{"compound": "LiAlMo₄O₈", "space_group": "P6₃mc", "method": "r2SCAN+U", "volume of the unit cell [Å³]": 315.3, "number of formula units Z": 2}